Calculated properties

Sc3MgPt2 intermetallic (P-3m1, #164) was studied in r²SCAN, where its unit-cell volume (6 atoms) equals 113.3 Å³.

Within r2SCAN+rVV10, CsAu4Bi4 intermetallic (P42/nmc, #137) is found to have a unit-cell volume (18 atoms) of 508.0 Å³ and a volume per atom of 28.22 Å³.

BaMgGe (barium magnesium germanide) (P4/nmm, #129) was studied in PET-OMAD-S (machine-learned potential), where its unit-cell volume equals 167.3 Å³ and its number of formula units Z equals 2.

Na2TiGe2O7 (P-1, #2) was studied in r²SCAN, where its unit-cell volume equals 297.4 Å³ and its number of atoms in the cell equals 24.

Within PET-OMat-S (machine-learned potential), Cd2SSe (C2/m) is found to have a unit-cell volume (16 atoms) of 357.8 Å³ and a volume per atom of 22.36 Å³.

Within r2SCAN+rVV10, Sc2ZrSe4S (C2/m, #12) is found to have a unit-cell volume (Z = 2) of 385.0 Å³.

BaZnSnS4 (barium zinc tin sulfide) (Fdd2, #43) was studied in r2SCAN+rVV10, where its unit-cell volume (Z = 32) equals 5936 Å³ and its volume per atom equals 26.50 Å³.

Y3PdAgAuIn3 (P-6, #174) was studied in r²SCAN, where its unit-cell volume equals 202.4 Å³ and its number of formula units Z equals 1.

ScAgGa intermetallic (Imm2, #44) was studied in r2SCAN+SOC, where its unit-cell volume (12 atoms) equals 221.7 Å³.

Within PET-OMAD-S (machine-learned potential), GaAl2 intermetallic (C2/c, #15) is found to have a unit-cell volume of 197.7 Å³ and a number of atoms in the cell of 12.

Within r2SCAN+rVV10, Mg3VS4 (magnesium vanadium sulfide) (I4/mmm, #139) is found to have a unit-cell volume of 273.4 Å³, a number of atoms in the cell of 16 and a volume per atom of 17.09 Å³.

V2O5 (vanadium oxide) (C2/m, #12) was studied in r²SCAN, where its unit-cell volume equals 178.5 Å³, its number of formula units Z equals 2 and its volume per atom equals 12.75 Å³.

CsAg3Hg2SnAs4Te2Se10 (P1) was studied in r2SCAN+rVV10, where its unit-cell volume (23 atoms) equals 670.0 Å³ and its volume per atom equals 29.13 Å³.

Within r2SCAN+rVV10, Ba4In2Se2S5 (P4/mbm) is found to have a unit-cell volume of 740.2 Å³ and a number of formula units Z of 2.

K2Ag2SeTe (P-6m2, #187) was studied in AM05, where its unit-cell volume equals 173.5 Å³, its number of formula units Z equals 1 and its volume per atom equals 28.92 Å³.

Within r²SCAN, Cs2TeCl4I2 (I4/m, #87) is found to have a unit-cell volume of 677.0 Å³ and a number of atoms in the cell of 18.